Task: estimate the PBEsol+DMFT result for Cr1 Ru2 in C2/m, No. 12.
Answer: γel 9.747 mJ/(mol K²)

Task: estimate the PBEsol+DMFT result for Au1 Ga2 Ti1 in P4/mmm, No. 123.
Answer: γel 5.116 mJ/(mol K²)

Q: What does PBEsol+DMFT give for Ta3Ni in P4/mmm?
A: The γel is 8.752 mJ/(mol K²).

Task: estimate the PBEsol+DMFT result for B4 Co1 Cr4 Ni1 in Pmmm, No. 47.
Answer: γel 22.74 mJ/(mol K²)

Task: estimate the PBEsol+DMFT result for the (110) face of Au2 La1 Ni1 in Cmcm, No. 63 (11.5 Å film).
Answer: γel 10.344 mJ/(mol K²)

Task: estimate the PBEsol+DMFT result for PdO2F5 in P1 (+1.2% uniaxial strain along [001]).
Answer: γel 37.768 mJ/(mol K²)

Q: What does PBEsol+DMFT give for Ag1 In2 Ni1 Pd1 in P3m1, No. 156 (at 8 GPa)?
A: The γel is 6.495 mJ/(mol K²).

Q: What does PBEsol+DMFT give for Hf1 Pd2 Te6 in R-3, No. 148?
A: The γel is 11.997 mJ/(mol K²).

Task: estimate the PBEsol+DMFT result for the (10-10) surface of FeCoSi in P-62m (5.1 Å film).
Answer: γel 28.224 mJ/(mol K²)

Task: estimate the PBEsol+DMFT result for Ge1 Rh2 Si1 Sr1 in Fmm2, No. 42 (I4mm order).
Answer: γel 3.440 mJ/(mol K²)

Task: estimate the PBEsol+DMFT result for the (0001) face of Au2 Co3 Ta2 in R-3m, No. 166 (6.6 Å film).
Answer: γel 55.230 mJ/(mol K²)

Task: estimate the PBEsol+DMFT result for the (100) face of Al4 Ni3 Ti1 in I4/mmm, No. 139 (5.8 Å film).
Answer: γel 23.016 mJ/(mol K²)

Task: estimate the PBEsol+DMFT result for a (100) film of HfMn2P2 (about 8 Å thick (on the ordered crystal's own axes), with Fe for the outermost Mn).
Answer: γel 13.090 mJ/(mol K²)

Q: What does PBEsol+DMFT give for Fe4 Ru1 Ta1 in F-43m, No. 216?
A: The γel is 116.04 mJ/(mol K²).

Q: What does PBEsol+DMFT give for Au2 Co7 Y3 in R-3m, No. 166?
A: The γel is 93.08 mJ/(mol K²).

Task: estimate the PBEsol+DMFT result for Al6 Co2 Ni3 Pt1 in P2/m, No. 10.
Answer: γel 28.09 mJ/(mol K²)